RbLa(NH2)4 (space group C2/c, No. 15) by r2SCAN -> cell volume (Z = 4) 717.9 Å³, volume per atom 12.82 Å³
BaAl2Zr2O8 (space group P-3, No. 147) by r2SCAN -> cell volume 230.8 Å³, number of atoms in the cell 13